Simulation summary

PBE predicts that the AlVC2 (11-20) surface in P3m1 (5.1 Å film) has an average nearest-neighbour interatomic distance of 1.877 angstrom, a film thickness measured between the outermost atomic centers of 3.738 angstrom and a minimum atomic pair distance r_min of 1.526 angstrom.
r2SCAN predicts that Fr2HfCl6 in Fm-3m has a D_calc of 4.60 g/cm³ and an energy above the lowest-energy combination of other phases of -68 meV/atom.
r2SCAN predicts that K2W2O7 in I4/mmm has a formation enthalpy of -2.3 eV per atom.
r2SCAN predicts that SrTiN2 in P4/nmm has an ε∞ of 7.24, a min. optical phonon freq. of 113 cm⁻¹, a highest Γ-point phonon frequency including LO–TO splitting of 848 cm⁻¹ and a frequency of Sr vibrating in phase with its periodic images of 129 cm⁻¹.